{"formula": "Cu2SiSe3", "sg": "Imm2", "xc": "GGA-PBEsol", "conventional cell volume [Å³]": 243.7, "number of formula units Z": 2, "volume per atom [Å³]": 20.31}
{"formula": "Cs4ZnSb2", "sg": "R-3m", "xc": "PBEsol+SOC", "cell volume (hexagonal axes) [Å³]": 1062, "number of atoms in the cell": 21, "volume per atom [Å³]": 50.58}
{"formula": "K2PdBrF3", "sg": "Amm2", "xc": "r²SCAN", "unit cell volume (Z = 2) [Å³]": 281.7, "volume per atom [Å³]": 20.12}
{"formula": "ZrMoC2", "sg": "P63/mmc", "xc": "r²SCAN", "unit cell volume (Z = 2) [Å³]": 91.36}
{"formula": "Al2AsSb", "sg": "P-4m2", "xc": "r²SCAN", "conventional cell volume [Å³]": 104.3, "number of atoms in the cell": 4}
{"formula": "LaZnInGa2", "sg": "Imm2", "xc": "HSE", "unit cell volume (10 atoms) [Å³]": 217.0}
{"formula": "defect chalcopyrite HgAl2Te4", "xc": "r2SCAN+rVV10", "unit cell volume [Å³]": 451.6, "number of atoms in the cell": 14, "volume per atom [Å³]": 32.26}
{"formula": "Y3RhPt2In2Ge", "sg": "Amm2", "xc": "r²SCAN", "unit-cell volume (18 atoms) [Å³]": 373.1}
{"formula": "AsTe", "sg": "Fm-3m", "xc": "CHGNet 0.3.0 (machine-learned potential)", "unit-cell volume (8 atoms) [Å³]": 208.3}
{"formula": "Na4HClBr2", "sg": "P2/m", "xc": "GGA-PBEsol", "cell volume (Z = 1) [Å³]": 180.1, "volume per atom [Å³]": 22.52}
{"formula": "CoNi", "sg": "R-3m", "xc": "WC", "unit cell volume (hexagonal axes, Z = 3) [Å³]": 62.50}
{"formula": "Pt2CuIn", "sg": "P4/mmm", "xc": "GGA-PBEsol", "unit cell volume (Z = 1) [Å³]": 60.70}